Simulation summary

| Compound | Space group | Case | Method | Magnetic moment per atom [μB per atom] |
|---|---|---|---|---|
| trigonal TaWSe$_{4}$ | P3m1, no. 156 | - | r2SCAN+D4 | 0.00 |
| mu-Mo$_{6}$Co$_{7}$ | - | - | r2SCAN meta-GGA | 0.89 |
| tetragonal CaRe$_{2}$O$_{8}$ | I$\bar{4}$, no. 82 | - | r2SCAN meta-GGA | 0.00 |
| tetragonal CoCu$_{3}$Pt$_{4}$ | P4/mmm, no. 123 | at the lattice parameters of CoCu$_{3}$Al$_{4}$ | N12 | 0.34 |
| monoclinic K$_{2}$PaI$_{2}$Br$_{4}$ | C2/m, no. 12 | - | r2SCAN+rVV10 | 0.11 |
| tetragonal Zn$_{4}$BeS$_{5}$ | I$\bar{4}$m2, no. 119 | - | r2SCAN meta-GGA | 0.00 |
| tetragonal V$_{3}$Mn$_{2}$ | P4/mmm, no. 123 | - | r2SCAN meta-GGA | 0.03 |
| VPd3 | Pm-3m | +3% uniaxial strain along [001] | TPSS | 0.32 |
| monoclinic Cu$_{5}$Co$_{13}$O$_{24}$ | Cm, no. 8 | - | r2SCAN+U | 0.00 |
| Cu2F5 | C2/c | - | r2SCAN meta-GGA | 0.00 |
| hexagonal Ce$_{3}$Ga$_{3}$Ge$_{2}$O$_{10}$S$_{3}$ | P$\bar{6}$2c, no. 190 | - | BLYP | 0.14 |
| tetragonal TiMoCu$_{4}$Ag$_{2}$ | P$\bar{4}$m2, no. 115 | - | GGA-PBEsol | 0.46 |